Calculated properties

Task: estimate the r²SCAN+U result for Fe2Li4O5 (space group Cmmm).
Answer: formation energy relative to the convex hull 26 meV atom⁻¹ and volumetric mass density 3.60 g/cm3

Task: estimate the r²SCAN+U result for O9Ti3V2 (space group C2/c).
Answer: formation energy relative to the convex hull 14 meV atom⁻¹ and volumetric mass density 4.45 g/cm3
Experiment gives it a density of 4.48 g/cm³ (schreyerite).

Task: estimate the r²SCAN+rVV10 result for B4CaH20N2 (space group Aea2).
Answer: formation energy relative to the convex hull 21 meV atom⁻¹, cohesive energy per atom 3.46 eV/atom and volumetric mass density 1.04 g/cm3

Task: estimate the r²SCAN+rVV10 result for P2Rb4Se9 (space group C2/c).
Answer: formation energy relative to the convex hull 0.0 meV atom⁻¹, cohesive energy per atom 3.11 eV/atom and volumetric mass density 3.86 g/cm3